compound  symmetry  functional  result
orthorhombic BaRhBi₂  Cmcm  r²SCAN+rVV10  EFG tensor eigenvalue V_zz for Ba -2.05 ×10²¹ V/m²; EFG asymmetry (Ba) 0.97; Ba quadrupolar coupling constant C_Q (absolute value) 11.7 MHz; highest-frequency Ba NQR line 6.70 MHz; EFG tensor eigenvalue V_zz for Rh 1.49 ×10²¹ V/m²; EFG asymmetry (Rh) 0.48
RbAg2IrCl8  P-1  r²SCAN+rVV10  EFG tensor eigenvalue V_zz for Rb -2.89 ×10²¹ V/m²; EFG asymmetry (Rb) 0.36; Rb quadrupolar coupling constant C_Q (absolute value) 9.34 MHz; highest-frequency Rb NQR line 4.77 MHz
orthorhombic BaCuAs₂  Fmm2  r2SCAN  EFG tensor eigenvalue V_zz for Ba -4.74 ×10²¹ V/m²; EFG asymmetry (Ba) 0.20; Ba quadrupolar coupling constant C_Q (absolute value) 27.0 MHz; highest-frequency Ba NQR line 13.6 MHz; EFG tensor eigenvalue V_zz for Cu 0.87 ×10²¹ V/m²; EFG asymmetry (Cu) 0.82
trigonal PbInCrCl₆  P312  r²SCAN+U+rVV10  EFG tensor eigenvalue V_zz for Cr 0.03 ×10²¹ V/m²; EFG asymmetry (Cr) 0.29; Cr quadrupolar coupling constant C_Q (absolute value) 0.111 MHz; highest-frequency Cr NQR line 0.056 MHz; EFG tensor eigenvalue V_zz for Cl 10.4 ×10²¹ V/m²; EFG asymmetry (Cl) 0.87
Ba2Pd6P3  P-62m  r2SCAN  EFG tensor eigenvalue V_zz for Ba 1.12 ×10²¹ V/m²; EFG asymmetry (Ba) 0.00; Ba quadrupolar coupling constant C_Q (absolute value) 6.38 MHz; highest-frequency Ba NQR line 3.19 MHz; EFG tensor eigenvalue V_zz for P -2.85 ×10²¹ V/m²; EFG asymmetry (P) 0.15
KAs4O6(N3)  P6/mmm  r2SCAN  EFG tensor eigenvalue V_zz for K 0.94 ×10²¹ V/m²; EFG asymmetry (K) 0.00; K quadrupolar coupling constant C_Q (absolute value) 1.36 MHz; highest-frequency K NQR line 0.682 MHz; EFG tensor eigenvalue V_zz for As -26.1 ×10²¹ V/m²; EFG asymmetry (As) 0.00
orthorhombic Pr₂Zn₅Pb  Cmcm  r2SCAN  EFG tensor eigenvalue V_zz for Pb -15.8 ×10²¹ V/m²; EFG asymmetry (Pb) 0.42
Mg2MnPd8  C2/m  r2SCAN  EFG tensor eigenvalue V_zz for Mg -0.39 ×10²¹ V/m²; EFG asymmetry (Mg) 0.18; Mg quadrupolar coupling constant C_Q (absolute value) 1.86 MHz; highest-frequency Mg NQR line 0.555 MHz; EFG tensor eigenvalue V_zz for Mn 0.51 ×10²¹ V/m²; EFG asymmetry (Mn) 0.47